DFT results

| compound | symmetry | method | result |
|---|---|---|---|
| rhombohedral ordered Ga0.4Al0.6P | R3m | DFT-PBEsol | unit cell volume (hexagonal axes, 30 atoms) 609.7 Å³ |
| orthorhombic KYHf2O6 | Amm2 | MACE-MPA-0+D3(BJ) (machine-learned potential) | unit cell volume (Z = 2) 275.7 Å³ |